{"formula": "ordered Zn0.25Hg0.75S", "sg": "P-43m, #215", "xc": "DFT-PBEsol", "shear modulus (Hill average) [GPa]": 19.03, "Young's modulus (Hill average) [GPa]": 51.95, "highest zone-centre vibration of the computed cell [cm⁻¹]": 291.1, "energy of mixing from ZnS and HgS in the F-43m structure [meV/atom]": 12.37, "Poisson's ratio (Hill average)": 0.365, "longitudinal speed of sound in a polycrystal [km/s]": 3.590}
{"formula": "KBi(CO3)2", "sg": "C2/c", "xc": "DFT-r2SCAN", "static dielectric constant": 14.2}